First-principles data

Bi substituting for Ta in ZnTa2O6 (space group P42/mnm) (1 in 8) was studied in r2SCAN, where its theoretical largest gap near EF equals 1.957 eV and its theoretical energy gap between occupied and unoccupied states equals 1.957 eV. In experiments on undoped ZnTa2O6 (Pbcn), the band gap is 4.36 eV.
Neutral antisite carbon on the silicon sublattice (CSi) (site 3 of 3) in orthorhombic ZrSi2C3 (space group #25) (24-atom cell) was studied in r2SCAN0, where its theoretical largest gap near EF equals 1.348 eV and its theoretical energy gap between occupied and unoccupied states equals 1.348 eV.